Task: estimate the r2SCAN+rVV10 shifted to the HSE06 gap result for CsErSe2 in R-3m.
Answer: index of refraction at 589 nm for light polarized perpendicular to the c-axis 2.46 and nc(589 nm) 2.37

Task: estimate the r2SCAN+U result for CaCoTe₂O₈ in Cmmm, no. 65.
Answer: valence-band separation Ev1 − Ev2 within the VBM spin channel 0.20 eV

Task: estimate the PET-OMat-S (machine-learned potential) result for Hf2Ge in I4/mcm (-1% biaxial strain in the (001) plane).
Answer: V/N 19.2 Å³ per atom

Q: What does r2SCAN give for (010)-oriented TiSi contact on (110)-oriented silicon, with arsenic substituted for silicon at the interface (at a coverage of 1.59 × 10¹⁴ atoms cm⁻²) (remark: the contact is strongly strained; an idealized interface; this method failed its lab check)?
A: The energy on the substitutional site in the interior of Si relative to the main interface site is 1.03 eV, the ΔE vs. main interface site (Si site, atomic layer 5 of Si) is 0.96 eV, the substitutional impurity energy in the third atomic plane of silicon, referenced to the principal interface site is 0.83 eV, the E(Si site, 2nd atomic layer of Si) − E(main interface site) is 0.49 eV, the relative energy E_rel on a lattice site in the 1st atomic plane of Si (main interface site taken as zero) is 0.00 eV and the energy for Si-site substitution in the TiSi interior with respect to the main interfacial site is 0.75 eV.

Task: estimate the r2SCAN result for ZrNi4Ag in F-43m.
Answer: heat of formation -0.32 eV per atom

Task: estimate the HSE06 result for ZnMnO(AsO4) in Pnma.
Answer: calculated bandgap 2.58 eV

Task: estimate the r2SCAN result for LaY₃HfZr₃O₁₄ in R3̄m, no. 166.
Answer: heat of formation -3.87 eV per atom

Task: estimate the r2SCAN result for YScTe₂ in Pmma, no. 51.
Answer: ρ 5.82 g/cm^3, crystal binding energy relative to isolated atoms 4.60 eV per atom and electronic density of states at the Fermi level N(EF) 0.643 per eV per atom

Task: estimate the r2SCAN+U result for barium manganese carbonate in R3̄, no. 148.
Answer: stiffness coefficient c15 -9.3 GPa

Task: estimate the r2SCAN+rVV10 result for Y₇Bi₄ in C2/m, no. 12.
Answer: distance between the nearest yttrium and bismuth atoms 3.07 Å

Q: What does r2SCAN give for NaCu(IO₃)₃ in P1̄, no. 2?
A: The magnetic Curie temperature is 1.3 K, the magnetic transition temperature (MFA) is 2.9 K, the Weiss temperature θW is -2.4 K and the bandwidth of spin-wave excitations is 1.9 meV.

Q: What does r2SCAN give for VNi₆Ir₂ in C2/m, no. 12?
A: The shortest Ni–Ni bond length is 2.46 Å and the distance between the nearest vanadium and iridium atoms is 2.51 Å.

Q: What does r2SCAN+U give for KPbPu₂Cl₈ in P2/m, no. 10?
A: The saturation magnetic polarisation Js is 0.33 T and the spin polarization at EF is 100 %.

Task: estimate the r2SCAN+rVV10 result for Bi₃O₂S₃ in I4/mmm, no. 139.
Answer: total magnetic moment per atom 0.00 μ_B/atom

Q: What does r2SCAN+U give for Ba₂AlMoO₆ in C2/m, no. 12?
A: The electron density-of-states effective mass is 6.3 m_e, the effective density of states in the conduction band at 300 K is 4e+20 cm⁻³, the energy offset of the next same-spin conduction band is 0.05 eV, the hole effective mass is 9.8 m_e, the hole density-of-states effective mass is 12 m_e and the effective density of states for holes at T = 300 K is 1e+21 cm⁻³.

Task: estimate the r2SCAN with spin–orbit coupling result for holes in CaZnO2 in Pnma.
Answer: thermopower S with 1e+18 carriers/cm³ at 600 K 772 μV/K, thermopower S with 1e+19 carriers/cm³ at 600 K 574 μV/K, thermopower S with 1e+20 carriers/cm³ at 600 K 376 μV/K and thermopower S with 1e+21 carriers/cm³ at 600 K 182 μV/K